{"compound": "RbSTl", "space_group": "Pnma", "method": "r2SCAN+rVV10", "cell volume V (Z = 4) [Å³]": 387.0, "volume per atom [Å³]": 32.25}